With HSE06, we obtain for CaMgRe2O6 [Pmc21] a calculated least direct gap of 2.61 eV and a density of 8.01 g/cm³. With HSE06, we obtain for Mn3Mg8O11 [R-3m, rhombohedral] a calculated least direct gap of 4.12 eV.